When BeCu2O2 (I4/mmm) (temperature: 300, grain: 20) is calculated with Boltzmann equation in r2SCAN+U, the mean lattice thermal conductivity at 300 K by the Boltzmann equation in r2SCAN+U is 22.75 W/(m K), the lattice thermal conductivity in its worst direction at 300 K by the Boltzmann equation in r2SCAN+U is 19.88 W/(m K), the ratio of the best direction's lattice thermal conductivity to the worst's at 300 K by the Boltzmann equation in r2SCAN+U is 1.43, the mean width of the phonons, as a share of their frequency, at 300 K by the Boltzmann equation in r2SCAN+U is 1.23 %, the share of the lattice thermal conductivity that is tunnelling between modes at 300 K by the Boltzmann equation in r2SCAN+U is 0.79 % and the mean lattice thermal conductivity in r2SCAN+U at 300 K in grains of 20 nm is 6.9 W/(m K).
When MnGe2O6 (P42/mnm) (temperature: 300, grain: 20) is calculated with Boltzmann equation in r2SCAN+U (remark: without scattering by spins), the mean lattice thermal conductivity at 300 K by the Boltzmann equation in r2SCAN+U is 37.48 W/(m K), the lattice thermal conductivity in its worst direction at 300 K by the Boltzmann equation in r2SCAN+U is 33.01 W/(m K), the ratio of the best direction's lattice thermal conductivity to the worst's at 300 K by the Boltzmann equation in r2SCAN+U is 1.41 and the mean lattice thermal conductivity in r2SCAN+U at 300 K in grains of 20 nm is 10.3 W/(m K).
When hollandite O2Ti (temperature: 300) is calculated with Boltzmann equation in r2SCAN+U, the mean lattice thermal conductivity at 300 K by the Boltzmann equation in r2SCAN+U is 6.05 W/(m K), the lattice thermal conductivity in r2SCAN+U at 300 K in the worst direction is 4.49 W/(m K), the ratio of the lattice thermal conductivity in r2SCAN+U at 300 K in the best direction to that in the worst is 2, the mean width of the phonons, as a share of their frequency, in r2SCAN+U at 300 K is 4.5 % and the share of the lattice thermal conductivity that is tunnelling between modes at 300 K by the Boltzmann equation in r2SCAN+U is 9.91 %. When O2Ti (phase not stated) is measured, the thermal conductivity is 8.8 W/(m K).